{"formula": "NiSbSn", "sg": "F-43m", "xc": "PBEsol", "conventional cell volume (Z = 4) [Å³]": 246.3, "volume per atom [Å³]": 20.52}
{"formula": "CrO6U", "sg": "C2/c", "xc": "r2SCAN+U", "conventional cell volume (Z = 4) [Å³]": 563.8}
{"formula": "CoHfP", "sg": "P-62m", "xc": "r2SCAN", "conventional cell volume (Z = 3) [Å³]": 121.5}
{"formula": "SrMg5S6", "sg": "C2/m", "xc": "r2SCAN", "conventional cell volume [Å³]": 461.2, "number of atoms in the cell": 24}